Calculated properties

We ran rev-vdW-DF2 on As2 P4 Si4 W1 (No. 187) and found that its volume is 20 Å^3/atom.
We ran HSEsol on Li1 N1 O2 (No. 38) and found that its volume is 12 Å^3/atom.
When Mg2 N3 V1 (No. 36) is calculated with DFT (r2SCAN), the volume is 12 Å^3/atom.
When Mg2 O4 Sn1 Zn1 (No. 10) (at 4 GPa) is calculated with DFT-PBEsol, the volume is 11 Å^3/atom.
We ran r2SCAN+U on Cu2 O4 Ti1 (No. 88) and found that its volume is 9 Å^3/atom.
When Ba2 O5 Sc2 (No. 14) is calculated with SevenNet-l3i5 (machine-learned potential), the volume is 23 Å^3/atom.
We ran DFT-PBEsol on Co1 Rh7 (No. 139) and found that its volume is 13 Å^3/atom.
We ran DFT (r2SCAN) on C2 Te1 Y4 (No. 63) and found that its volume is 22 Å^3/atom.
We ran HSE03 on IrCoZnGa (F-43m) and found that its volume is 13 Å^3/atom.
When Co2 Fe2 Mn3 (No. 69) is calculated with DFT (r2SCAN), the volume is 13 Å^3/atom.
When Ag5 Bi1 O5 (No. 12) is calculated with DFT (r2SCAN), the volume is 15 Å^3/atom.
When Al2 As1 P4 Sb3 (No. 160) is calculated with DFT (r2SCAN), the volume is 29 Å^3/atom.